DFT results

formula & symmetry & system & theory & remark & result \\
\hline
Sm3TmO6 & R-3 & - & r²SCAN+rVV10 & - & shear modulus 59 GPa; Young's modulus 156 GPa \\
orthorhombic scandium monosilicide (010) on a tetragonal tellurium dioxide (100) substrate, coincidence cell 2 & - & - & r²SCAN+rVV10 & - & shortest distance across 1.86 Å; interface dipole -1.10 eV \\
monoclinic lithium cuprate & C2/m & - & r2SCAN & - & bulk modulus 99 GPa \\
BiVO4 & Pnna & - & r2SCAN & - & mean Bader charge (Bi) 2.02 e; mean Bader charge (V) 2.32 e; mean Bader charge (O) -1.08 e \\
β1-ThK$_2$F$_6$ & - & at a temperature of 300 K & r2SCAN & - & lattice thermal conductivity 1.7 W/(m K); isotopically pure lattice thermal conductivity 1.7 W/(m K); lattice thermal conductivity in 100 nm grains 1.5 W/(m K); lattice thermal diffusivity 0.73 mm²/s; isochoric heat capacity 2.36 MJ/(m³ K); heat capacity weighted anharmonic linewidth percent of frequency 5.3 \\
monoclinic C$_7$H$_4$CoO$_2$S & C2/c & - & HSE06 & - & calculated least direct gap 3.11 eV \\
trigonal WSi$_5$C$_6$ & P3m1 & - & r2SCAN & - & volume 10.8 Å³/atom \\
cubic sodium chloride (100)/CsCl-type thallium chloride (110) heterointerface, coincidence cell 2 & - & - & r²SCAN+rVV10 with HSE06 band edges & - & valence offset (film less substrate) -1.48 eV; conduction offset (film less substrate) 2.94 eV \\
cubic aluminum phosphide (110)/tetragonal Ba$_2$ZnN$_2$ (001) heterointerface & - & - & r²SCAN+rVV10 with HSE06 band edges & - & valence offset (film less substrate) -1.46 eV; conduction offset (film less substrate) -0.383 eV \\
monoclinic BiAgCaS$_3$ & P2$_1$/m & - & r2SCAN & - & elastic constant (C44) 11.3 GPa; elastic constant (C55) 21.9 GPa; elastic constant (C66) 31.0 GPa; elastic constant (C15) -6.5 GPa; elastic constant (C25) -0.2 GPa; elastic constant (C35) -6.7 GPa \\
rhombohedral silver nitrate & R3c & positive charge carriers (holes) & HSE06 + SOC & - & Seebeck coefficient at 300 K (doping 1e+18 per cm³) 786 μV/K; Seebeck coefficient at 300 K (doping 1e+19 per cm³) 587 μV/K; Seebeck coefficient at 300 K (doping 1e+20 per cm³) 389 μV/K; Seebeck coefficient at 300 K (doping 1e+21 per cm³) 195 μV/K \\
Gd2VAsO8 & Pmma & 2 + 2 superlattice & PBEsol & - & net moment 1.17 μB/atom \\
tetragonal RhCoNb$_2$ & P4/mmm & - & r2SCAN & - & calculated band gap 0.00 eV \\
Be2HgSSe2 & Cmc21 & - & r2SCAN & - & bulk modulus 73 GPa \\
tetragonal CdMgGe$_2$As$_4$ & I$\bar{4}$ & - & r²SCAN + SOC & The undoped crystal's own electrons and holes change the coefficient by 10 μV/K or more up to 10¹⁸ per cm³ at 900 K, and the second set's often at heavier doping and lower temperature too. Those values hang on the gap, and on giving electrons and holes the same relaxation time. r2SCAN usually makes a gap too narrow. HSE06 gives these bands a gap of 1.10 eV & undoped conductivity over relaxation time (600 K) 0.0020 ×10¹⁸ per Ω m s; undoped conductivity over relaxation time (900 K) 0.043 ×10¹⁸ per Ω m s \\
hexagonal Cu$_2$MgY & P6$_3$/mmc & - & r2SCAN & - & shear modulus 28.4 GPa; Young's modulus 75.8 GPa; Poisson ratio 0.33; density 5.39 g/cm³; hydrostatic bulk modulus 75.9 GPa; universal anisotropy index 0.14 \\
SrYCuTe2Se & Cmcm & - & r²SCAN and r²SCAN+rVV10 & - & highest polar longitudinal frequency 214 cm-1 \\
orthorhombic Cu$_4$LaGe$_2$ & Cmmm & - & r2SCAN & - & states at the Fermi level 0.30 per eV per atom \\
SrLaAl & P63/mmc & - & r2SCAN & - & mean Bader basin volume (Sr) 22.5 Å³; mean Bader basin volume (La) 30.6 Å³; mean Bader basin volume (Al) 45.2 Å³ \\
triclinic RhNi$_3$Fe & P1 & - & r2SCAN & - & magnetisation 1.23 T; spin polarisation at Fermi level -61 % \\
triclinic Np$_2$TlBr$_8$ & P$\bar{1}$ & - & r²SCAN+U & - & net moment 0.64 μB/atom \\
triclinic Zr$_2$ON$_2$ & P1 & Co-on-Zr substitution, Wyck. 1a, frac. coords. 0.53 0.27 0.33 & r²SCAN with HSE06 band edges & - & zero phonon line (hole capture at charge -2) 1.50 eV; relaxation energy (hole capture at charge -2) 0.71 eV; mean phonon energy (hole capture at charge -2) 46 meV; lower bound on the Huang Rhys factor (hole capture at charge -2) 15.3; classical barrier to nonradiative capture (hole capture at charge -2) 0.22 eV; emission peak if radiative (hole capture at charge -2) 0.79 eV \\
triclinic C$_{19}$H$_{20}$INO$_3$ & P1 & - & r²SCAN+rVV10 & - & elastic constant (C24) -0.5 GPa; elastic constant (C25) 3.1 GPa; elastic constant (C26) 4.1 GPa; elastic constant (C34) 3.4 GPa; elastic constant (C35) -3.4 GPa; elastic constant (C36) -1.7 GPa \\
YBi2O4Br & P4/mmm & - & r2SCAN & - & mean electron mass 0.27 m_e \\
orthorhombic YSi$_3$N$_5$ & P2$_1$2$_1$2$_1$ & C-on-N substitution, at (0.23, 0.15, 0.98) on Wyckoff site 4a, growth optimized to form this defect & r²SCAN with HSE06 band edges & - & formation energy with Fermi level in mid gap 1.59 eV \\
triclinic C$_{15}$H$_{17}$N$_3$O & P$\bar{1}$ & - & r²SCAN+rVV10 & - & nearest neighbours (H–N) 1.02 Å; nearest neighbours (C–H) 1.08 Å; nearest neighbours (C–O) 1.24 Å; nearest neighbours (C–N) 1.36 Å; nearest neighbours (C–C) 1.38 Å \\
monoclinic ScYRb$_2$Te$_4$ & P2/m & Sc on the Y site, optimal growth conditions for forming the defect & r²SCAN+rVV10 with HSE06 band edges & - & formation energy with Fermi level at valence band top (charge 0) -0.04 eV \\
monoclinic Na$_3$Fr$_2$Br$_2$Cl$_3$ & Cm & - & r2SCAN & - & static permittivity 6.5 \\
triclinic ScN$_2$H$_6$Br$_3$ & P$\bar{1}$ & - & r²SCAN+rVV10 & - & mean Bader charge (Sc) 1.99 e; mean Bader charge (N) -1.24 e; mean Bader charge (H) 0.43 e; mean Bader charge (Br) -0.69 e \\
trigonal MnCo & P3m1 & -1.2% (10$\bar{1}$0) biaxial strain & PBEsol+DMFT & - & largest lasting moment of a d shell in the paramagnet 0.565 μB; largest instantaneous moment of a d shell 2.098 μB; mass enhancement of the quasiparticles 1.656 \\
triclinic PuTl$_2$Te$_2$O$_8$ & P$\bar{1}$ & - & r²SCAN+rVV10 & - & energy above hull 61 meV/atom; cohesive energy 4.39 eV/atom; density 7.49 g/cm³; formation energy with spin-orbit coupling -1.594 eV/atom \\
orthorhombic Pb$_5$Sr$_3$Li$_6$ & Immm & - & r2SCAN & - & interband ε2 (0.5 eV) 31; interband ε2 (0.75 eV) 26; interband ε2 (1 eV) 19; interband ε2 (1.25 eV) 15; interband ε2 (1.5 eV) 14; interband ε2 (2 eV) 17 \\